Calculated properties

Formula  Space group  Method  Computed lowest direct band-to-band transition energy minus band gap in DD-RSH-CAM [eV]
HgCdBe2S4  I-42m  DD-RSH-CAM with spin-orbit coupling  0.00
LaZn₃N₃  No. 194  DD-RSH-CAM with spin-orbit coupling  0.00
Sc₃GaO₆  No. 148  DD-RSH-CAM with spin-orbit coupling  0.09
CsAgHfSe₂S  No. 62  DD-RSH-CAM with spin-orbit coupling  0.01